Calculated properties

TPSS run on Mn2N (P6_3/mmc, hexagonal) finished: unit cell volume (Z = 2) = 52.01 Å³
rev-vdW-DF2 run on I4NaSb (C2/m, monoclinic) finished: unit-cell volume (Z = 2) = 466.6 Å³, volume per atom = 38.88 Å³
r²SCAN run on BRe3Si2Ta3 (P-62m, hexagonal) finished: conventional cell volume (Z = 1) = 125.2 Å³
r²SCAN+SOC run on CuSb2Zn (Amm2, orthorhombic) finished: volume of the conventional unit cell (Z = 2) = 177.6 Å³
DFT-LDA run on PbCaTi2O6 (P4/mmm) finished: volume of the unit cell (Z = 1) = 113.8 Å³
PET-MAD-S 1.6 (machine-learned potential) run on I2KTl (R3m, rhombohedral) finished: unit cell volume (hexagonal axes) = 533.6 Å³, number of formula units Z = 3, volume per atom = 44.46 Å³
GGA-PBEsol run on Hf3Zr2TiC4N2 (Pmma) finished: volume of the conventional unit cell = 282.5 Å³, number of formula units Z = 2
r²SCAN+U run on MgFe2F6 (Pnnm) finished: volume of the conventional unit cell (Z = 2) = 222.5 Å³
r²SCAN run on B2NiW (P2_1/m, monoclinic) finished: unit cell volume = 75.52 Å³, number of formula units Z = 2, volume per atom = 9.440 Å³
BLYP run on EuGeK2Se5 (P2_1/c, monoclinic) (remark: it relaxed far from the starting structure) finished: cell volume (36 atoms) = 1176 Å³, volume per atom = 32.68 Å³
SevenNet-l3i5+D3(BJ) (machine-learned potential) run on layered perovskite F4K2Mn finished: cell volume = 236.1 Å³, number of atoms in the cell = 14
r²SCAN+rVV10 run on Al6As11In6Sb (P222_1, orthorhombic) finished: unit cell volume (Z = 2) = 1236 Å³
r²SCAN+rVV10 run on BrF5RbRu (P2_1/m, monoclinic) finished: volume of the unit cell (Z = 2) = 294.2 Å³
r²SCAN+rVV10 run on AgBaScTe3 (Cmcm, orthorhombic) finished: volume of the unit cell = 727.2 Å³, number of atoms in the cell = 24
r²SCAN run on HgPb2S5Sn2 (R3m, rhombohedral) finished: volume of the conventional unit cell (hexagonal axes) = 739.1 Å³, number of formula units Z = 3
r²SCAN+rVV10 run on Bi2HgSe4 (C2/m, monoclinic) finished: volume of the unit cell (28 atoms) = 794.9 Å³
DFT-LDA run on In2PSb (R-3m, rhombohedral) finished: unit cell volume (hexagonal axes, 12 atoms) = 280.6 Å³
r²SCAN run on Ag5S6Te (C2/m, monoclinic) finished: cell volume V (24 atoms) = 464.4 Å³, volume per atom = 19.35 Å³
r²SCAN run on Ca2SbTe4Tl (Cmmm, orthorhombic) finished: unit cell volume = 533.1 Å³, number of formula units Z = 2, volume per atom = 33.32 Å³
r²SCAN+rVV10 run on Pb2PoS (R-3m, rhombohedral) finished: cell volume (hexagonal axes, 36 atoms) = 1123 Å³
GGA-PBEsol run on MoN5W4 (P-6m2, hexagonal) finished: volume of the unit cell = 100.7 Å³, number of atoms in the cell = 10
r²SCAN run on Ga3LaZn (I-4m2, tetragonal) finished: conventional cell volume (Z = 2) = 197.6 Å³, volume per atom = 19.76 Å³
GGA-PBEsol run on rock-salt NaBr (Fm-3m) finished: conventional cell volume (8 atoms) = 207.7 Å³
GGA-PBEsol run on AlCu2InOSe3 (P1, triclinic) finished: cell volume = 155.4 Å³, number of atoms in the cell = 8
r²SCAN run on AuKNa4 (P4/mmm, tetragonal) finished: unit cell volume (Z = 1) = 207.3 Å³, volume per atom = 34.55 Å³
GGA-PBE run on V2P (Pnma) finished: unit cell volume (12 atoms) = 152.6 Å³
MS2 run on CsSbSe2 (P2_1/c, monoclinic) finished: unit cell volume = 584.0 Å³, number of formula units Z = 4
GGA-PBE run on HfTiO4 (Pmn21) finished: volume of the unit cell = 226.5 Å³, number of atoms in the cell = 12
PET-MAD-S 1.6 (machine-learned potential) run on Ga2MgPt2 (Pmmn, orthorhombic) finished: unit-cell volume = 168.2 Å³, number of atoms in the cell = 10, volume per atom = 16.82 Å³
PET-MAD-S 1.6 (machine-learned potential) run on TiHfCN (P4/mmm) finished: volume of the unit cell = 44.44 Å³, number of atoms in the cell = 4
PBE+D3 run on AuCu3-type LaPd3 finished: cell volume = 72.28 Å³, number of formula units Z = 1
r²SCAN run on HgPbSSe (Pm, monoclinic) finished: cell volume V (8 atoms) = 228.2 Å³